monoclinic titanium tin oxide Ti3SnO8 (space group P2/m) / DD-r²SCANH with spin-orbit coupling / excess of the least direct gap over the band gap by DD-r2SCANH: 0.00 eV
Be3(PO4)2·2H2O (space group C2/c) / DFT-r2SCAN / elastic constant (C46): -1.5 GPa
orthorhombic Na3Eu(CO3)3 (space group Ama2) / DFT-r2SCAN / effective density of valence states at 300 K: 1.8e+20 per cm³ / distance to the next valence band of its spin: 0.03 eV / distance to the valence top of the other spin: 0.36 eV
cubic lanthanum palladium antimonide LaPdSb (space group F-43m) / r²SCAN+rVV10 / elastic constant (C11): 152 GPa / elastic constant (C12): 53.7 GPa / elastic constant (C44): 29.7 GPa
monoclinic Ca5SeS4 (space group C2/m), F at the Se position, under the most favorable growth conditions for the defect / r²SCAN with HSE06 band edges / formation energy with Fermi level in mid gap: -0.38 eV
monoclinic intermetallic Ba2ZnGa2 (space group C2/m) / DFT-r2SCAN / mean interband ε2 from 800 to 2500 nm: 27
trigonal BiB2O4F (space group P32), electrons as charge carriers / HSE06+SOC / Seebeck coefficient at 600 K (doping 1e+18 per cm³): -744 μV/K / Seebeck coefficient at 600 K (doping 1e+19 per cm³): -545 μV/K / Seebeck coefficient at 600 K (doping 1e+20 per cm³): -347 μV/K / Seebeck coefficient at 600 K (doping 1e+21 per cm³): -150 μV/K
K2HfCl2I4 (space group C2/m), -2.4% uniaxial strain along [001] / SevenNet-0 (machine-learned potential) / energy relative to the unstrained cell: 1.017 meV/atom / uniaxial stress, positive in tension: -0.356 GPa
rhombohedral Bi2Sb2PoTe2 (space group R-3m) / r²SCAN+rVV10 / formation energy: -0.14 eV/atom
monoclinic LaScGe2O7 (space group C2) / r²SCAN50 / calculated band gap: 9.20 eV
Sc4IrCu2Al (space group R-3m) / DFT-r2SCAN / shear modulus: 47.4 GPa / Young's modulus: 124 GPa / Poisson ratio: 0.30 / density: 6.22 g/cm³ / hydrostatic bulk modulus: 106 GPa / universal anisotropy index: 0.54
hexagonal intermetallic LaGaBi2 (space group P6/mmm) / r²SCAN+rVV10 / highest mode slope: 6.2 cm-1/GPa / highest mode Gruneisen parameter: 1.44 / least Gruneisen parameter of modes from 50 cm-1: 1.0 / bulk modulus: 59 GPa
orthorhombic intermetallic Pd4GaSn (space group Pnma) / DFT-r2SCAN / plasma frequency: 4.89 eV / rms Fermi velocity: 6.71 ×10⁵ m/s / resistivity times mean free path: 14.5 ×10⁻¹⁶ Ω m² / lowest plasma frequency: 4.42 eV / highest plasma frequency: 5.38 eV / resistivity times mean free path along best axis: 11.6 ×10⁻¹⁶ Ω m²
tetragonal intermetallic Ti3Mo2In (space group P4/mmm) / DFT-r2SCAN / absorption of a small sphere in water (400 to 700 nm): 11 μm²/μm³ / absorption of a small sphere in water (700 to 1350 nm): 4.6 μm²/μm³
tetragonal strontium palladium platinum antimonide Sr2PdPt4Sb3 (space group P-4m2) / DFT-r2SCAN / resistivity times mean free path along worst axis: 27.8 ×10⁻¹⁶ Ω m²
tetragonal intermetallic Cs2CaMgBi2 (space group P-4m2) / r²SCAN+rVV10 / distance to the next valence band: 0.00 eV